| compound | space group | theory | result |
|---|---|---|---|
| Al$_4$GaInN$_3$P$_3$ | #8 | r²SCAN | conventional cell volume (24 atoms) 379.2 Å³ |
| cubic perovskite CsSnBr$_3$ | - | PET-MAD-S 1.6 (machine-learned potential) | conventional cell volume 197.5 Å³; number of formula units Z 1 |
| rock-salt SrSe | Fm-3m | GGA-PBEsol | conventional cell volume 237.2 Å³; number of atoms in the cell 8; volume per atom 29.65 Å³ |
| MgZn2-type Na$_2$Ba | - | r²SCAN | conventional cell volume (12 atoms) 565.4 Å³ |
| C2H8ClN5O | P-1 | r2SCAN+D3(BJ) | conventional cell volume (34 atoms) 318.3 Å³; volume per atom 9.363 Å³ |
| Sr$_2$BiCoO$_6$ | I4/m, no. 87 | r2SCAN+U | conventional cell volume 263.6 Å³; number of atoms in the cell 20 |
| AuZn3 | Pm-3m | GGA-PBE | conventional cell volume 62.14 Å³; number of formula units Z 1; volume per atom 15.53 Å³ |
| Y$_4$Ir$_7$Ge$_6$ | Im$\bar{3}$m, no. 229 | r²SCAN | conventional cell volume 584.1 Å³; number of formula units Z 2 |
| La$_4$Y$_2$Sb$_3$P | Amm2, no. 38 | PET-OMAD-S (machine-learned potential) | conventional cell volume (20 atoms) 580.4 Å³; volume per atom 29.02 Å³ |
| Y$_2$Au$_2$Te | P$\bar{6}$m2, no. 187 | r²SCAN | conventional cell volume 133.6 Å³; number of atoms in the cell 5 |
| Ba$_2$GeP$_2$N$_6$ | C222$_1$, no. 20 | r2SCAN+rVV10 | conventional cell volume 608.5 Å³; number of atoms in the cell 44 |
| LiNbO2 | P63/mmc | PET-OMat-S (machine-learned potential) | conventional cell volume 78.83 Å³; number of atoms in the cell 8 |